Calculated properties

GGA-PBEsol predicts that FrK$_2$Ag$_3$Bi$_2$ intermetallic [R-3m] has a formation energy per atom of -0.24 eV/atom.